| Compound | Symmetry | System | Theory | Result |
|---|---|---|---|---|
| Y2CBr2 | R-3m | - | r2SCAN+D3(BJ) | lowest zone-centre optic mode frequency (negative when imaginary) 79.53 cm⁻¹ |
| C11b Cr2Al | I4/mmm | +1.6% biaxial strain in the (110) plane | MACE-MPA-0 (machine-learned potential) | lowest zone-centre optic mode frequency (negative when imaginary) 165.5 cm⁻¹ |
| Hf2MnRh | P4/mmm, #123 | uniaxial [110] strain of +1.6%, laterally clamped | SevenNet-l3i5 (machine-learned potential) | lowest zone-centre optic mode frequency (negative when imaginary) 27.82 cm⁻¹ |
| BeCd3O4 | I-42m, #121 | - | GGA-PBEsol | lowest zone-centre optic mode frequency (negative when imaginary) 79.20 cm⁻¹ |
| Li3Au4Zn | P4/mmm, #123 | - | GGA-PBEsol | lowest zone-centre optic mode frequency (negative when imaginary) 52.08 cm⁻¹ |
| TiSi2O6 | P-31m, #162 | - | DFT-LDA | lowest zone-centre optic mode frequency (negative when imaginary) 302.7 cm⁻¹; one-third of the trace of the high-frequency dielectric tensor 5.321; static refractive index n(0) averaged over directions 2.307; birefringence (n_e − n_o) 0.209 |
| Ba2MgIn3 | Cm | at 1 GPa | GGA-PBEsol | lowest zone-centre optic mode frequency (negative when imaginary) 59.97 cm⁻¹ |
| ZrHfGa6 | P4/mmm, #123 | - | PET-OMat-S (machine-learned potential) | lowest zone-centre optic mode frequency (negative when imaginary) 70.49 cm⁻¹ |
| CaNi4SiP2 | P4/mmm, #123 | - | PET-OMat-S (machine-learned potential) | lowest zone-centre optic mode frequency (negative when imaginary) 124.6 cm⁻¹ |
| alpha-Bi2SeO5 | Aem2 | - | rVV10 | lowest zone-centre optic mode frequency (negative when imaginary) 11.04 cm⁻¹ |
| Ca3W2P6 | I4/mmm | - | PET-OMat-S (machine-learned potential) | lowest zone-centre optic mode frequency (negative when imaginary) -140.1 cm⁻¹ |
| H4PbNCl3 | R3, #146 | strained +3.38% in shear between [1-100] and [0001] | GGA-PBEsol | lowest zone-centre optic mode frequency (negative when imaginary) 57.85 cm⁻¹; one-third of the trace of the high-frequency dielectric tensor 3.639; static refractive index n(0) averaged over directions 1.908 |
| cubic indium(III) nitride | - | -4.5% (110) biaxial strain, out-of-plane dimension fixed | GFN1-xTB (tight binding) | lowest zone-centre optic mode frequency (negative when imaginary) 470.7 cm⁻¹ |
| NaSrAlF6 | P312 | - | r²SCAN | lowest zone-centre optic mode frequency (negative when imaginary) 41.98 cm⁻¹ |
| rhombohedral perovskite lanthanum gallate | - | -2% [0001] uniaxial strain | r²SCAN | lowest zone-centre optic mode frequency (negative when imaginary) 69.36 cm⁻¹; κ_l,avg (300 K) 5.303 W/(m K); κ_lat ⊥ c at 300 K 4.926 W/(m K); c-axis component of the lattice thermal conductivity tensor at 300 K 6.056 W/(m K); orientation-averaged phonon thermal conductivity at 300 K for isotopically pure material 5.312 W/(m K) |
| Zn2Mg3Te5 | I-4m2, #119 | - | GGA-PBEsol | lowest zone-centre optic mode frequency (negative when imaginary) 31.63 cm⁻¹ |
| In2Ga2PSb3 | P3m1, #156 | -1.6% [0001] uniaxial strain | GGA-PBEsol | lowest zone-centre optic mode frequency (negative when imaginary) 24.15 cm⁻¹ |
| CsInS2 | R-3m, #166 | - | r²SCAN | lowest zone-centre optic mode frequency (negative when imaginary) 55.93 cm⁻¹; one-third of the trace of the high-frequency dielectric tensor 5.304; static refractive index n(0) averaged over directions 2.303; birefringence (n_e − n_o) -0.171 |
| SrTeF6 | C2/m, #12 | - | GGA-PBEsol | lowest zone-centre optic mode frequency (negative when imaginary) 15.32 cm⁻¹; one-third of the trace of the high-frequency dielectric tensor 2.144; static refractive index n(0) averaged over directions 1.464 |
| Zr2AuZn | P4mm, #99 | - | GGA-PBEsol | lowest zone-centre optic mode frequency (negative when imaginary) 100.1 cm⁻¹; 300 K lattice-scattering resistivity in the basal plane 19.96 μΩ-cm; phonon-induced electrical resistivity in the c direction at 300 K 51.89 μΩ-cm; λ 0.300; mean free path of electrons at 300 K 7.593 nm |
| Al4SbBi3 | P-43m, #215 | - | AM05 | lowest zone-centre optic mode frequency (negative when imaginary) 43.40 cm⁻¹ |
| In3Ga2Sb5 | R3m | - | r²SCAN | lowest zone-centre optic mode frequency (negative when imaginary) 27.64 cm⁻¹ |
| PS | C2/c, #15 | at p = 1 GPa | HSE06+D3 | lowest zone-centre optic mode frequency (negative when imaginary) 12.99 cm⁻¹ |
| Mg6RhIn2 | P-62m, #189 | - | MACE-MPA-0 (machine-learned potential) | lowest zone-centre optic mode frequency (negative when imaginary) 46.71 cm⁻¹ |